Calculated properties

compound  space group  functional  ε1 at 633 nm  imaginary permittivity ε″ at 633 nm
BiInAg  Immm  r²SCAN+rVV10  -23  25